Simulation summary

PBE run on AsSe3Tl3 [R3m, no. 160] finished: conventional cell volume (hexagonal axes) = 665.5 Å³, number of formula units Z = 3
PET-MAD-S 1.6 (machine-learned potential) run on C2Ge2Si3Sn [Pm, no. 6] finished: unit cell volume = 262.3 Å³, number of formula units Z = 2
r2SCAN+rVV10 run on GeI2 [R-3m, no. 166] finished: unit cell volume (hexagonal axes) = 321.4 Å³, number of atoms in the cell = 9, volume per atom = 35.71 Å³
r2SCAN run on Ca3In2Mg [Cmmm, no. 65] finished: volume of the unit cell (Z = 2) = 347.8 Å³, volume per atom = 28.98 Å³
r2SCAN+D3(BJ) run on ReS3Se3W2 [Cm, no. 8] finished: volume of the unit cell = 346.4 Å³, number of formula units Z = 2, volume per atom = 19.24 Å³
HSE06 run on AsCaCu [P6_3/mmc, no. 194] finished: volume of the conventional unit cell (6 atoms) = 120.7 Å³
PBE run on La2Zn2I [P63/mmc] finished: unit cell volume = 287.4 Å³, number of atoms in the cell = 10
MACE-MPA-0 (machine-learned potential) run on Zr2GeSi3N8 [Pm] finished: cell volume V = 174.9 Å³, number of atoms in the cell = 14, volume per atom = 12.49 Å³
CHGNet 0.3.0 (machine-learned potential) run on SnS2 [Fd-3m] finished: cell volume V = 1192 Å³, number of formula units Z = 16
PBEsol run on Ge6S3Se4Sn [Cm, no. 8] finished: volume of the unit cell = 603.8 Å³, number of atoms in the cell = 28, volume per atom = 21.57 Å³
r2SCAN run on Ba2Be2PuO6 [R-3m] finished: unit cell volume (hexagonal axes, Z = 3) = 477.2 Å³, volume per atom = 14.46 Å³
PBEsol run on fcc Cu finished: cell volume V (4 atoms) = 45.77 Å³
MACE-MPA-0 (machine-learned potential) run on Ag2Al2OS3 [Pc, no. 7] finished: volume of the conventional unit cell (Z = 2) = 333.9 Å³
PBE run on InGaB2N4 [Pm] finished: volume of the conventional unit cell = 75.33 Å³, number of formula units Z = 1
r2SCANh run on AgAsOTh [P4/nmm, no. 129] finished: unit cell volume (Z = 2) = 146.4 Å³
r2SCAN run on CeNa3S6Sn2 [C2/m, no. 12] finished: unit-cell volume (Z = 2) = 556.3 Å³
r2SCAN run on RbVTeO6 [P1] finished: unit cell volume (Z = 8) = 1016 Å³, volume per atom = 14.11 Å³
r2SCAN+D3(BJ)-ATM run on BaO8Sr [C2, no. 5] finished: conventional cell volume = 261.7 Å³, number of atoms in the cell = 20, volume per atom = 13.08 Å³
PET-OMAD-S (machine-learned potential) run on tetragonal OSZr finished: volume of the conventional unit cell = 80.46 Å³, number of atoms in the cell = 6
PBEsol run on AgLa2Si [Pmmm, no. 47] finished: conventional cell volume = 100.4 Å³, number of atoms in the cell = 4, volume per atom = 25.11 Å³
r2SCAN run on BaN2Ti [P4/nmm, no. 129] finished: unit cell volume (Z = 2) = 127.7 Å³
r2SCAN+U run on Li5O8V3 [C2/c, no. 15] finished: volume of the unit cell (64 atoms) = 547.8 Å³
r2SCAN run on C3SiZr4 [P6_3/mmc, no. 194] finished: unit-cell volume = 235.0 Å³, number of atoms in the cell = 16
r2SCAN+rVV10 run on HfPtSe6Te [P1, no. 1] finished: volume of the unit cell = 970.2 Å³, number of atoms in the cell = 36, volume per atom = 26.95 Å³